{"compound": "Cs3KMg2F9 (cesium potassium magnesium fluoride)", "space_group": "P-3m1", "method": "DFT-HSE06", "calculated gap of one spin [eV]": 9.39}
{"compound": "Ta-W compound Ta3W", "space_group": "Immm", "method": "DFT-r2SCAN", "nearest neighbours (Ta–W) [Å]": 2.76}
{"compound": "YCuSnSeS2", "space_group": "Cmcm", "method": "DFT-r2SCAN", "formation energy [eV per atom]": -1.1}
{"compound": "La4InCl5 (lanthanum indium chloride)", "space_group": "C2/m", "system": "neutral La-site vacancy (next to 4 Cl and 2 In), 30-atom cell, from the pure elements", "method": "DFT-r2SCAN", "formation energy [eV]": 1.3}
{"compound": "amorphous La0.1818Hf0.1818O0.6364", "system": "O self-interstitial, mean over sites", "method": "DFT-HSE06", "remark": "this method missed its lab check; a learned potential made the glass", "vertical level above valence band (charge +1 to 0) [eV]": 2.63, "vertical level below conduction band (charge +1 to 0) [eV]": 2.70, "vertical level above valence band (charge -1 to -2) [eV]": 3.02, "vertical level below conduction band (charge -1 to -2) [eV]": 2.31}
{"compound": "AgBS2", "space_group": "C2/c", "system": "(13-1) face, S-terminated, with B beneath, from the bulk band edges", "method": "DFT-HSE06", "surface ionization energy [eV]": 5.7}
{"compound": "Ti-Rh-Ir compound Ti2RhIr", "space_group": "Cmcm", "method": "DFT-r2SCAN", "absorption of a small sphere in water (400 to 700 nm) [μm²/μm³]": 8.6, "absorption of a small sphere in water (700 to 1350 nm) [μm²/μm³]": 3.4}
{"compound": "C9H13F6N2O2PRu", "space_group": "P1", "method": "r2SCAN+rVV10", "nearest neighbours (N–H) [Å]": 1.02, "nearest neighbours (H–C) [Å]": 1.08, "nearest neighbours (C–O) [Å]": 1.23, "nearest neighbours (P–F) [Å]": 1.61, "nearest neighbours (Ru–O) [Å]": 2.10}
{"compound": "C6H8Cu2I2N2", "space_group": "P-1", "method": "r2SCAN+rVV10", "elastic constant (C45) [GPa]": 4.0, "elastic constant (C46) [GPa]": 0.3, "elastic constant (C56) [GPa]": 0.1}
{"compound": "Ba4RhO6 (barium rhodium oxide)", "space_group": "I4/mmm", "method": "DFT-r2SCAN", "states at the Fermi level [per eV per atom]": 0.24}
{"compound": "CdGa4As4Se", "space_group": "R3m", "system": "+3% uniaxial strain along [11-20], other dimensions held", "method": "DFT-r2SCAN", "energy relative to the unstrained cell [meV/atom]": 7.489, "uniaxial stress, positive in tension [GPa]": 3.436}
{"compound": "BaGe2B6", "space_group": "R3m", "system": "(01-15) face", "method": "DFT-r2SCAN", "remark": "may be polar", "surface energy [J/m²]": 1.4}
{"compound": "MnHf4(PO4)6", "space_group": "R-3", "method": "r2SCAN+U", "energy above hull [meV/atom]": 0.0, "density [g/cm³]": 4.52, "formation energy with spin-orbit coupling [eV/atom]": -3.037}
{"compound": "AlSeBr7", "space_group": "Pc", "method": "r2SCAN+rVV10", "distance to the next valence band [eV]": 0.00}
{"compound": "SrZnCo2F8 (strontium zinc cobalt fluoride)", "space_group": "P2/m", "method": "r2SCAN+U", "Curie Weiss temperature [K]": -11}
{"compound": "La-Pt-Ag compound La2Pt2Ag3", "space_group": "C2/m", "method": "DFT-r2SCAN", "permittivity at 633 nm (ε1)": 0.42, "permittivity at 633 nm (ε2)": 14}
{"compound": "RbLiMnTe2", "space_group": "I-4m2", "method": "r2SCAN+rVV10", "sizes of spin moments (with spin-orbit coupling, Mn) [μB]": 4.30}
{"compound": "IrP3O9", "space_group": "P-1", "system": "(01-1) face, O-terminated, with P beneath", "method": "DFT-r2SCAN", "surface energy [J/m²]": 1.1}
{"compound": "La-Au-Al compound LaAu4Al", "space_group": "Cmmm", "method": "DFT-r2SCAN", "formation energy [eV per atom]": -0.7}
{"compound": "Ca8As5At", "space_group": "I-4", "method": "r2SCAN+rVV10", "calculated least direct gap [eV]": 1.94, "calculated band gap with spin-orbit coupling [eV]": 1.75, "calculated least direct gap with spin-orbit coupling [eV]": 1.82}
{"compound": "IGZO", "space_group": "R3m", "system": "Na incorporated on the In sublattice, 1 in 7", "method": "r2SCAN+D3(BJ)-ATM", "remark": "doubtful: it includes the strain energy of another functional's geometry", "substitution energy [eV]": 4.4}
{"compound": "AcRhH6 (actinium rhodium hydride)", "space_group": "R-3m", "system": "-3% biaxial strain in the (0001) plane", "method": "DFT-HSE06", "calculated band gap [eV]": 3.1}
{"compound": "MnPtSi (manganese platinum silicide)", "space_group": "P-62m", "method": "DFT-r2SCAN", "density [g/cm³]": 10.63, "cohesive energy [eV/atom]": 5.20, "states at Fermi level [per eV per atom]": 0.387}
{"compound": "neodymium zirconate", "space_group": "Fd-3m", "method": "DFT-PBEsol", "remark": "4f levels left out", "calculated least direct gap [eV]": 3.45}